{"formula": "hcp Tb", "sg": "P6₃/mmc", "xc": "PET-OMat-S (machine-learned potential)", "volume of the unit cell [Å³]": 65.04, "number of atoms in the cell": 2}
{"formula": "magnesium potassium zinc fluoride (MgK₂ZnF₆)", "sg": "Fm3̄m", "xc": "PBEsol", "volume of the unit cell (40 atoms) [Å³]": 520.4}
{"formula": "Heusler MnRh₂Sn", "xc": "HSE06", "volume of the unit cell (Z = 4) [Å³]": 245.2, "volume per atom [Å³]": 15.32}
{"formula": "Y₃ZrSn₂ intermetallic", "sg": "P4̄m2", "xc": "r2SCAN", "volume of the unit cell [Å³]": 165.9, "number of formula units Z": 1}
{"formula": "Sc₂Ru intermetallic", "sg": "I4/mcm", "xc": "r2SCAN", "volume of the unit cell [Å³]": 237.6, "number of atoms in the cell": 12, "volume per atom [Å³]": 19.80}
{"formula": "magnesium titanium fluoride (MgTiF₆)", "sg": "Fm3̄m", "xc": "PET-MAD-S 1.6+D3(BJ) (machine-learned potential)", "volume of the unit cell [Å³]": 451.6, "number of formula units Z": 4}
{"formula": "Mg₃ScAlSiO₈", "sg": "Cm", "xc": "r2SCAN", "volume of the unit cell (28 atoms) [Å³]": 289.6, "volume per atom [Å³]": 10.34}
{"formula": "Fr₂Ba₂AsP", "sg": "P4mm", "xc": "r²SCAN+rVV10", "volume of the unit cell (6 atoms) [Å³]": 262.1, "volume per atom [Å³]": 43.68}
{"formula": "Cd₆Zn₂Se₅Te₃", "sg": "P3m1", "xc": "PET-OMat-S+D3(BJ) (machine-learned potential)", "volume of the unit cell [Å³]": 468.8, "number of atoms in the cell": 16}
{"formula": "calcium ruthenium oxide (CaRuO₃)", "sg": "Cmcm", "xc": "optB88-vdW", "volume of the unit cell (20 atoms) [Å³]": 226.6}
{"formula": "gadolinium ruthenium iridium boride (Gd₂Ru₂Ir₃B₄)", "sg": "Fmmm", "xc": "r2SCAN", "volume of the unit cell (44 atoms) [Å³]": 609.4}
{"formula": "CoRh₂Pt₆ intermetallic", "sg": "Fmmm", "xc": "r2SCAN", "volume of the unit cell [Å³]": 526.0, "number of formula units Z": 4}
{"formula": "Zr2VTa", "sg": "R-3m", "xc": "SevenNet-l3i5 (machine-learned potential)", "remark": "not the ground state", "volume of the unit cell (hexagonal axes, Z = 3) [Å³]": 234.2, "volume per atom [Å³]": 19.51}
{"formula": "LaW₂Al₄ intermetallic", "sg": "I4/mmm", "xc": "MACE-MPA-0 (machine-learned potential)", "volume of the unit cell [Å³]": 253.6, "number of atoms in the cell": 14}
{"formula": "Al₃PAsSb", "sg": "P3m1", "xc": "PBEsol", "volume of the unit cell [Å³]": 144.3, "number of atoms in the cell": 6}
{"formula": "CaCd₃O₂S₂", "sg": "Pmm2", "xc": "r2SCAN", "volume of the unit cell [Å³]": 143.3, "number of formula units Z": 1}
{"formula": "magnesium cadmium telluride (MgCd₂Te₃)", "sg": "I4̄m2", "xc": "PET-OMat-S (machine-learned potential)", "volume of the unit cell (12 atoms) [Å³]": 428.6}
{"formula": "NiGeSe", "sg": "P2₁/c", "xc": "r²SCAN+rVV10", "volume of the unit cell [Å³]": 197.9, "number of formula units Z": 4, "volume per atom [Å³]": 16.49}
{"formula": "Al₂PAs", "sg": "Cm", "xc": "PBEsol", "volume of the unit cell [Å³]": 519.8, "number of formula units Z": 6, "volume per atom [Å³]": 21.66}
{"formula": "magnesium zinc selenide (MgZnSe₂)", "sg": "Aem2", "xc": "PBEsol", "remark": "doubtful: it relaxed to a cell whose proportions differ from the given one's by over 8%", "volume of the unit cell [Å³]": 775.6, "number of atoms in the cell": 32}
{"formula": "Heusler Co2MnGa", "sg": "Fm-3m", "xc": "PET-OMat-S (machine-learned potential)", "volume of the unit cell (16 atoms) [Å³]": 184.3}
{"formula": "yttrium lanthanum aluminum oxide (YLaAl₂O₆)", "sg": "P3̄m1", "xc": "SevenNet-l3i5 (machine-learned potential)", "volume of the unit cell (10 atoms) [Å³]": 128.9, "volume per atom [Å³]": 12.89}
{"formula": "scandium bismuth oxide (ScBiO₃)", "sg": "P2₁/c", "xc": "HSE06", "volume of the unit cell [Å³]": 281.6, "number of formula units Z": 4}
{"formula": "WAu₂ intermetallic", "sg": "P6/mmm", "xc": "optB86b-vdW", "volume of the unit cell [Å³]": 50.12, "number of atoms in the cell": 3}